{"compound": "AuCs3I2", "space_group": "I4/mmm, no. 139", "method": "LDA", "lowest Γ-point phonon frequency excluding acoustic modes (imaginary reported as negative) [cm^-1]": 13.89, "mean electronic dielectric constant ε_∞": 3.373, "orientationally averaged refractive index in the long-wavelength limit": 1.837, "signed birefringence (n_ε − n_ω)": 0.001}
{"compound": "BiPS2I2", "space_group": "Pm, no. 6", "system": "at the lattice parameters of BiPSe2I2", "method": "rVV10", "lowest Γ-point phonon frequency excluding acoustic modes (imaginary reported as negative) [cm^-1]": -234.4}
{"compound": "Cu3K3P2", "space_group": "R-3m, no. 166", "system": "pressure: 4 GPa", "method": "WC", "lowest Γ-point phonon frequency excluding acoustic modes (imaginary reported as negative) [cm^-1]": 105.1}
{"compound": "Ni2LaMgSb2", "space_group": "P-3m1, no. 164", "system": "at the lattice parameters of MgLaNi2As2", "method": "SevenNet-0 (machine-learned potential)", "lowest Γ-point phonon frequency excluding acoustic modes (imaginary reported as negative) [cm^-1]": 87.51}
{"compound": "Al3PAsSb", "space_group": "P3m1, no. 156", "system": "+2.4% (11-20) biaxial strain", "method": "PBEsol", "lowest Γ-point phonon frequency excluding acoustic modes (imaginary reported as negative) [cm^-1]": 53.74, "average lattice thermal conductivity at 300 K [W m⁻¹ K⁻¹]": 25.48, "lattice contribution to the thermal conductivity normal to the c axis at 300 K [W m⁻¹ K⁻¹]": 29.51, "c-axis lattice thermal conductivity at 300 K [W m⁻¹ K⁻¹]": 17.43, "mean κ_lat of the monoisotopic crystal at T = 300 K [W m⁻¹ K⁻¹]": 25.85}
{"compound": "2H-vanadium(IV) telluride", "system": "at the lattice parameters of MoTe2", "method": "r²SCAN+rVV10", "lowest Γ-point phonon frequency excluding acoustic modes (imaginary reported as negative) [cm^-1]": 20.57}
{"compound": "ZnCr2", "space_group": "I4/mmm, no. 139", "method": "HSE06", "remark": "not the ground state; doubtful", "lowest Γ-point phonon frequency excluding acoustic modes (imaginary reported as negative) [cm^-1]": -72.59}
{"compound": "K2CuBr", "space_group": "Cmcm", "method": "PET-MAD-S 1.6 (machine-learned potential)", "lowest Γ-point phonon frequency excluding acoustic modes (imaginary reported as negative) [cm^-1]": 34.96}
{"compound": "indium(II) telluride", "space_group": "C2/m, no. 12", "method": "rVV10", "lowest Γ-point phonon frequency excluding acoustic modes (imaginary reported as negative) [cm^-1]": 28.84}
{"compound": "Ga4AsSb3", "space_group": "R3m, no. 160", "method": "r2SCAN", "lowest Γ-point phonon frequency excluding acoustic modes (imaginary reported as negative) [cm^-1]": 40.40}
{"compound": "NbLaCa2O6", "space_group": "R3, no. 146", "system": "+1% (0001) biaxial strain", "method": "r2SCAN", "lowest Γ-point phonon frequency excluding acoustic modes (imaginary reported as negative) [cm^-1]": 131.0, "mean electronic dielectric constant ε_∞": 4.152, "orientationally averaged refractive index in the long-wavelength limit": 2.038, "signed birefringence (n_ε − n_ω)": -0.059}
{"compound": "CuAu-ordered copper indium disulfide", "expt.": "CuInS2 (chalcopyrite, I-42d): thermal conductivity = 0.037 W/(cm K)", "method": "PET-OMAD-S (machine-learned potential)", "lowest Γ-point phonon frequency excluding acoustic modes (imaginary reported as negative) [cm^-1]": 59.94, "average lattice thermal conductivity at 300 K [W m⁻¹ K⁻¹]": 8.825, "lattice contribution to the thermal conductivity normal to the c axis at 300 K [W m⁻¹ K⁻¹]": 9.815, "c-axis lattice thermal conductivity at 300 K [W m⁻¹ K⁻¹]": 6.844, "mean κ_lat of the monoisotopic crystal at T = 300 K [W m⁻¹ K⁻¹]": 8.879}
{"compound": "AsSeCl", "space_group": "P3m1", "method": "PET-OMat-S+D3(BJ) (machine-learned potential)", "lowest Γ-point phonon frequency excluding acoustic modes (imaginary reported as negative) [cm^-1]": 108.5}
{"compound": "Fe5B2", "space_group": "Cmmm, no. 65", "method": "PBEsol", "lowest Γ-point phonon frequency excluding acoustic modes (imaginary reported as negative) [cm^-1]": 162.1}
{"compound": "HgCdS2", "space_group": "I-42d, no. 122", "method": "r2SCAN", "lowest Γ-point phonon frequency excluding acoustic modes (imaginary reported as negative) [cm^-1]": 28.53}
{"compound": "YHBrI", "space_group": "P63mc", "method": "vdW-DF3-opt1", "lowest Γ-point phonon frequency excluding acoustic modes (imaginary reported as negative) [cm^-1]": 18.45}